Simulation summary

With r²SCAN-L, we obtain for Ag3AuSn [Cm] a N(E) within ~0.4 eV of EF of 0.277 states/eV per atom.
Calculations on Cs2Hg2PbTe4 [C2/m] with r²SCAN+rVV10 shifted to the HSE06 gap yield a principal refractive index at 589 nm (axis inclined 4° to c) of 3.22, an index of refraction at 589 nm approximately perpendicular to the bc-plane of 3.60 and a refractive index at 589 nm for light polarized along b of 3.79.
Calculations on Cd3Fe2Li5Mn2Rb7Se14 [F222] with r²SCAN+rVV10 yield a modulus of rigidity (G) of 17 GPa and a Young's modulus of elasticity of 42 GPa.
With r2SCAN, we obtain for ordered Ga0.875Al0.125As [F-43m] an average Bader charge of Ga of 0.77 e, an average Bader charge of Al of 2.08 e and an average Bader charge of As of -0.93 e.
Calculations on N5Nb2Ti2Zr (110) [I4mm] (6.5 Å film) with r2SCAN (remark: doubtful) yield a N(E) within ~0.2 eV of EF of 0.428 states/eV per atom.
With r2SCAN, we obtain for Nb3O5 [Cc] a C44 of 94.7 GPa, a C55 of 102 GPa, a C66 of 63.1 GPa, a C15 of 20.1 GPa, a C25 of 15.4 GPa and a C35 of -29.5 GPa.
Calculations on B2CLa2Ru2 [C2/m] with r2SCAN yield an average QTAIM atomic volume of La of 21.7 Å³, an average QTAIM atomic volume of Ru of 17.6 Å³, an average QTAIM atomic volume of B of 13.9 Å³ and an average QTAIM atomic volume of C of 11.9 Å³.
Calculations on Va(P) in CdMgP4Si2 [I-4] with r²SCAN with HSE06 band edges yield a zero-phonon line for electron capture in charge state +1 of 1.09 eV, a reorganisation energy λ for electron capture by a centre of charge +1 of 0.31 eV, a mean phonon energy Eph for capture of an electron by the +1 charge state of 31 meV, a lower bound on the Huang–Rhys factor S for electron capture in charge state +1 of 10.0, a classical NMP barrier (e⁻ capture, initial charge state +1) of 0.48 eV and a peak emission energy Eem for electron capture at charge +1 (if radiative) of 0.78 eV.